tetragonal Ca₂MgZn₃Ga₄ (space group P-4m2) by r²SCAN -> abs. cross section per particle volume (small sphere in water, 400–700 nm) 15 μm²/μm³, abs. cross section per particle volume (small sphere in water, 700–1350 nm) 6.4 μm²/μm³